{"compound": "C2CoSm", "space_group": "Cc", "method": "r²SCAN", "incompressibility [GPa]": 177}
{"compound": "NbRb3SeTe3", "space_group": "R3m", "system": "under biaxial strain of -2.4% in the (0001) plane", "method": "LDA", "strain energy per atom [meV per atom]": 3.626, "mean in-plane normal stress in the tension-positive convention [GPa]": -0.589}
{"compound": "BaMg(CO3)2", "space_group": "R-3m", "system": "(10-14) surface, ending in O over 2 O", "method": "r²SCAN", "surface relaxation Δz of the outer O atoms (relative to the slab center, outward positive) [Å]": -0.08}
{"compound": "Cr2FeNO10", "space_group": "C2/m", "method": "r²SCAN+U+rVV10", "Vzz(Fe) [×10²¹ V/m²]": 1.57, "asymmetry parameter of the electric field gradient at Fe": 0.10, "Vzz(Cr) [×10²¹ V/m²]": 1.12, "asymmetry parameter of the electric field gradient at Cr": 0.01, "size of the Cr NMR quadrupolar coupling CQ [MHz]": 4.08, "highest Cr NQR frequency [MHz]": 2.04}
{"compound": "Al2FeIr2NiV2", "space_group": "P-4m2", "method": "r²SCAN", "V–Fe nearest-neighbor distance [Å]": 2.53, "V–Ir nearest-neighbor distance [Å]": 2.53, "Ir–Al nearest-neighbor distance [Å]": 2.55, "Ni–Al nearest-neighbor distance [Å]": 2.55}
{"compound": "InMnTe3Ti", "space_group": "P21/m", "method": "r²SCAN+rVV10", "3d-projected electron count per Mn site in the occupied bands": 5.5, "manganese 3d band centre (filled states only, valence band top at zero) [eV]": -3.26, "5s-projected electron count per In site in the occupied bands": 1.8, "indium 5s band centre (filled states only, valence band top at zero) [eV]": -3.76, "5p-projected electron count per In site in the occupied bands": 1.2, "3d-projected electron count per Ti site in the occupied bands": 2.8}
{"compound": "H6NiPdRb2", "space_group": "P-3m1", "method": "HSE06", "average volume per atom [A^3/atom]": 15.3}
{"compound": "SrYAgSe2S", "space_group": "Cmcm", "system": "at 300 K", "method": "r²SCAN", "a-axis phonon thermal conductivity κph [W m-1 K-1]": 2.2, "lattice thermal conductivity along the b axis [W m-1 K-1]": 1.1, "κL along c [W m-1 K-1]": 1.4}
{"compound": "O3SrTa", "space_group": "Pnma", "system": "calculated at 300 K", "method": "r²SCAN", "frequency at which the normalised accumulated lattice thermal conductivity reaches 50% [1/cm]": 134, "frequency at which the normalised accumulated lattice thermal conductivity reaches 90% [1/cm]": 368}
{"compound": "Ga2Pt3Sr", "space_group": "P6/mmm", "system": "neutral antisite strontium on the gallium sublattice, supercell size: 36 atoms", "method": "r²SCAN+SOC", "density of states within about 0.4 eV of the Fermi energy [states/eV per atom]": 0.296}
{"compound": "NpTe6Ti2Tl3", "space_group": "C2/m", "method": "r²SCAN+rVV10", "average Bader charge of Tl [e]": 0.48, "average Bader charge of Np [e]": 1.61, "average Bader charge of Ti [e]": 1.45, "average Bader charge of Te [e]": -0.99}
{"compound": "Cl7Mo2O2Tl", "space_group": "P-1", "system": "scandium at the molybdenum position (5-fold site), 1/8 substitution", "method": "GGA-PBEsol", "remark": "doubtful: the result may have an error that comes from the set-up or the analysis", "max. atomic spin moment ms [μ_B]": 0.387}